Compound; Space group; System; Method; Remark; Result
(010) Rb4Au2O surface; C2/m, #12; film 6.5 angstroms in thickness; vdW-DF-cx; doubtful: it includes the strain energy of another functional's geometry; surface formation energy 0.32 J m⁻²
(001) Hf2TiOs2Au2 surface; I4/mmm, #139; -; r2SCAN; on (001), O next to Au, H to Au and Hf; r2SCAN dissociative adsorption energy of H2O (adjacent fragments) 0.88 eV